Computed values

phenakite-type Li₂MoO₄, electron transport by HSE06+SOC (remark: The electrons are so heavy that they may hop rather than move in bands, which the calculation assumes) → absolute Seebeck coefficient S(T = 600 K) at doping level N = 1e+18 cm⁻³ -844 uV/K, absolute Seebeck coefficient S(T = 600 K) at doping level N = 1e+19 cm⁻³ -646 uV/K, absolute Seebeck coefficient S(T = 600 K) at doping level N = 1e+20 cm⁻³ -448 uV/K, absolute Seebeck coefficient S(T = 600 K) at doping level N = 1e+21 cm⁻³ -252 uV/K
Rb2TiCl6 in P-3m1 by r²SCAN → formation enthalpy -2.10 eV atom⁻¹; vs experimental value: Rb2TiCl6 (Fm-3m): formation enthalpy -1767 kJ/mol
cubic KSrRhH₆ (potassium strontium rhodium hydride) in F4̄3m, no. 216, (1 1 0) surface plane, slab thickness = 8.1 Å by HISS → calculated energy band gap 4.76 eV
pyrochlore Lu2Ti2O7 in Fd-3m by r²SCAN → atomic volume 11.4 Å^3/atom